Task: estimate the r2SCAN result for NaSrRhH6 (F-43m).
Answer: electron effective mass 0.55 m_e

Q: What does r2SCAN and r2SCAN+rVV10 give for PbC12N4H10Cl2 (P-1)?
A: The electronic permittivity is 3.42, the ionic permittivity is 3.08, the refractive index is 1.85, the birefringence is 0.554, the reflectance below the gap is 0.089 and the electronic polarisability is 38.5 Å³ per formula unit.

Task: estimate the HSE06 with spin–orbit coupling result for electron transport in C6H6CaCl2N2O (Pc).
Answer: Seebeck coefficient at 300 K (doping 1e+18 per cm³) -622 μV/K, Seebeck coefficient at 300 K (doping 1e+19 per cm³) -424 μV/K, Seebeck coefficient at 300 K (doping 1e+20 per cm³) -229 μV/K and Seebeck coefficient at 300 K (doping 1e+21 per cm³) -50 μV/K

Task: estimate the r2SCAN result for amorphous Si-Na-Al-O (cation ratio Si:Na:Al = 41:32:27) (remark: a learned potential made the glass).
Answer: static dielectric constant 6.208

Q: What does r2SCAN give for Ti4PdAg (P4/mmm)?
A: The resistivity times mean free path along worst axis is 20.3 ×10⁻¹⁶ Ω m².

Q: What does r2SCAN give for Y3Ni2Ga9 (Immm)?
A: The bulk modulus is 94 GPa.

Task: estimate the HSE06 with spin–orbit coupling result for kermesite (Sb2OS2) (P-1).
Answer: undoped Seebeck coefficient with scattering by density of states (900 K) -866 μV/K

Q: What does r2SCAN give for Ca on BP(001)?
A: The interface energy is -1.41 J/m².

Q: What does r2SCAN give for Y3SbS2 (P-3m1)?
A: The interband ε2 (0.5 eV) is 34, the interband ε2 (0.75 eV) is 35, the interband ε2 (1 eV) is 16, the interband ε2 (1.25 eV) is 9.9, the interband ε2 (1.5 eV) is 7.0 and the interband ε2 (2 eV) is 6.8.

Q: What does r2SCAN+rVV10 shifted to the HSE06 gap give for Cs2H2F (C2/m)?
A: The refractive index at long wavelengths is 1.61, the electronic permittivity is 2.59, the refractive index at 589 nm is 1.64, the birefringence at long wavelengths is 0.029, the birefringence at 589 nm is 0.034 and the Abbe number is 22.

Task: estimate the r2SCAN+rVV10 result for C16H16N2O2S2 (C2/c).
Answer: volume 10 Å³/atom

Task: estimate the r2SCAN result for NaTiIO6 (P-31c).
Answer: electron mass (in the ab plane) 0.77 m_e and electron mass (along c) 9.9 m_e

Task: estimate the r2SCAN+rVV10 result for BaLaPdS3 (Cmcm).
Answer: interband ε2 (0.5 eV) 20, interband ε2 (0.75 eV) 3.1, interband ε2 (1 eV) 0.44, interband ε2 (1.25 eV) 1.7, interband ε2 (1.5 eV) 2.0 and interband ε2 (2 eV) 1.5

Q: What does r2SCAN+rVV10 give for Li2O (111) on Bi2GeTe4 (0001)?
A: The work of separation is 0.29 J/m², the shortest distance across is 2.95 Å and the interface dipole is -0.62 eV.

Q: What does r2SCAN give for IrZnIn4 (I4/mcm)?
A: The interband ε2 (0.5 eV) is 83, the interband ε2 (0.75 eV) is 57, the interband ε2 (1 eV) is 36, the interband ε2 (1.25 eV) is 26, the interband ε2 (1.5 eV) is 18 and the interband ε2 (2 eV) is 17.

Task: estimate the r2SCAN+rVV10 result for TiGe2 (001) on CaSe (100) (remark: this method failed a lab check: work of separation).
Answer: work of separation 0.882 J/m²

Task: estimate the r2SCAN result for Ca6Pd5Au (Immm).
Answer: unscreened plasma energy of free electrons 4.48 eV, lowest plasmon 9.79 eV, plasmonic quality −ε1/ε2 at 633 nm 1.5, sunlight absorbed by an opaque piece 31 %, daylight through a 10 nm film 46 % and width of hyperbolic range 0.00 eV

Task: estimate the r2SCAN result for SrPbCdO2Br2 (Cm).
Answer: shear modulus 18.3 GPa, Young's modulus 47.7 GPa, Poisson ratio 0.30, density 6.11 g/cm³, hydrostatic bulk modulus 38.6 GPa and universal anisotropy index 0.33

Q: What does r2SCAN+rVV10 give for K4Nb2S11 (Pca21)?
A: The electron mass (along c) is 1.2 m_e, the electron mass (along b) is 3.6 m_e and the electron mass (along a) is 9.2 m_e.

Q: What does r2SCAN+rVV10 give for amorphous germanium-tellurium-selenium (49 at.% Ge, 11 at.% Te and 40 at.% Se) (remark: a learned potential made the glass; this method failed its lab check; its conductivities tend to be low)?
A: The Allen-Feldman thermal conductivity (600 K) is 0.196 W/(m K).

Task: estimate the r2SCAN result for Ni2AlSi (P4/mmm).
Answer: field gradient Vzz (Ni) -0.80 ×10²¹ V/m², field gradient's asymmetry (Ni) 0.00, quadrupole coupling size (Ni) 3.12 MHz, highest NQR line (Ni) 1.56 MHz, field gradient Vzz (Al) 0.27 ×10²¹ V/m² and field gradient's asymmetry (Al) 0.00

Q: What does optB88-vdW give for Cd3Mg2Se4Te (R3m) (remark: doubtful: it includes the strain energy of another functional's geometry)?
A: The formation energy is -0.8 eV/atom.

Task: estimate the r2SCAN with HSE06 band edges result for Co_Mg in LiNbO3-type magnesium titanium trioxide (remark: further charges may be stable).
Answer: transition level above valence band (0/-1) 4.07 eV and transition level below conduction band (0/-1) 1.04 eV

Task: estimate the r2SCAN result for Ag2CuPO4 (P1) (remark: signs depend on the cell's orientation).
Answer: piezoelectric strain coefficient (d21) 2.0 pC/N, piezoelectric strain coefficient (d22) 4.2 pC/N, piezoelectric strain coefficient (d23) 1.9 pC/N, piezoelectric strain coefficient (d24) 14.8 pC/N, piezoelectric strain coefficient (d25) -17.3 pC/N and piezoelectric strain coefficient (d26) 9.2 pC/N

Task: estimate the PET-OMat-S (machine-learned potential) result for Pt7In (Fm-3m).
Answer: lowest optical phonon at the zone centre (negative if imaginary) 64.60 cm⁻¹

Task: estimate the r2SCAN+rVV10 with HSE06 band edges result for C_As in Li2Ba2SbAs (P-6m2) (growth conditions most conducive to defect formation).
Answer: formation energy with Fermi level at valence band top (charge +3) 3.03 eV, formation energy with Fermi level at valence band top (charge +2) 2.62 eV, formation energy with Fermi level at valence band top (charge +1) 2.99 eV, formation energy with Fermi level at valence band top (charge 0) 2.99 eV and formation energy with Fermi level at valence band top (charge -1) 3.81 eV

Q: What does r2SCAN+U give for V2OF5 (P1)?
A: The hole mass (at 12° from c) is 4.6 m_e, the hole mass (at 20° from [1−11]) is 8.4 m_e and the hole mass (at 15° from the normal to the ac plane) is 9.7 m_e.

Q: What does r2SCAN+rVV10 give for Bi6SiTe10 (R-3m) (remark: has imaginary modes; without LO-TO splitting)?
A: The highest zone-center phonon is 220 cm-1.

Task: estimate the HSE06 with independent particles result for Ba2HfTiO6 (P4/mmm).
Answer: Abbe number on HSE06's bands 27.0, electronic permittivity by independent particles on HSE06's bands 4.40 and absorption coefficient at 193 nm on HSE06's bands 43.84 per μm

Task: estimate the r2SCAN result for Nb4CoGe (P4/mcc).
Answer: electrons per atom (filled shells, Nb 4d) 4.2, band centre from the Fermi level (filled shells, Nb 4d) -2.08 eV, electrons per atom (filled shells, Co 3d) 7.8, band centre from the Fermi level (filled shells, Co 3d) -2.22 eV, electrons per atom (filled shells, Ge 4s) 1.2 and band centre from the Fermi level (filled shells, Ge 4s) -9.52 eV

Q: What does r2SCAN with spin–orbit coupling give for Sr3Al2Sn2 (Immm) (remark: The undoped crystal's own electrons and holes change the coefficient by 10 μV/K or more up to 10²¹ per cm³ at 300 K, up to 10²¹ at 600 K and up to 10²¹ at 900 K, and the second set's often at heavier doping and lower temperature too. Those values, of which some even have their sign reversed, hang on the overlap, and on giving electrons and holes the same relaxation time. r2SCAN can close a real gap. HSE06 gives these bands no gap)?
A: The undoped conductivity over relaxation time (300 K) is 110 ×10¹⁸ per Ω m s, the undoped conductivity over relaxation time (600 K) is 110 ×10¹⁸ per Ω m s and the undoped conductivity over relaxation time (900 K) is 110 ×10¹⁸ per Ω m s.

Q: What does r2SCAN+rVV10 give for Cs2LiCrS4 (Fddd)?
A: The field gradient Vzz (S) is 3.69 ×10²¹ V/m², the field gradient's asymmetry (S) is 0.81, the quadrupole coupling size (S) is 6.20 MHz and the highest NQR line (S) is 3.42 MHz.